Computed values

| formula | space group | system | functional | result |
|---|---|---|---|---|
| MnPS<sub>3</sub> | C2/m, No. 12 | neutral S vacancy, Wyckoff 8j, x = 0.24, y = 0.34, z = 0.25, sulfur-rich growth | r2SCAN+rVV10 | unrelaxed defect formation energy 1.99 eV; change in total magnetic moment 0.0 μB |
| Sr<sub>3</sub>Al<sub>2</sub>Sn<sub>2</sub> | Immm, No. 71 | neutral Sr vacancy, Wyckoff 4j, x = 0.5, y = 0, z = 0.18, strontium-rich growth | r2SCAN | unrelaxed defect formation energy 2.44 eV |
| Zr<sub>3</sub>Mn<sub>2</sub>Ga<sub>6</sub> | Pmmn, No. 59 | neutral Ga vacancy, 4f position, fractional coordinates 0.01, 0.25, 0.55, Ga-rich chemical potential | r2SCAN | unrelaxed defect formation energy 1.83 eV; change in total magnetic moment 0.0 μB |
| graphite (C) | P63/mmc | neutral C vacancy, site 2c at 1/3 2/3 0.25, C-rich | r2SCAN+rVV10 | unrelaxed defect formation energy 8.68 eV |